Calculated properties

Formula  Space group  Method  Unit cell volume (Z = 2) [Å³]  Volume per atom [Å³]
TiSi2C3  Pmm2  r2SCAN  135.1  11.26